First-principles data

compound & space group & theory & result \\
\hline
GaNb$_6$C$_4$ & Cmcm & r2SCAN & volume of the conventional unit cell 571.1 Å³; number of formula units Z 4 \\
HfS2 & Fm-3m & MACE-MPA-0 (machine-learned potential) & unit cell volume (12 atoms) 242.5 Å³ \\